* rhombohedral MgMnTi$_2$O$_6$ (R3): r²SCAN+U, quasi-harmonic to first order, at constant pressure, with the electrons' part, if any C$_p$(300 K) from r2SCAN+U 190 J/(mol K)